WFeIr2 (space group #123) / MACE-MPA-0 (machine-learned potential) / cell volume 55.78 Å³ / number of formula units Z 1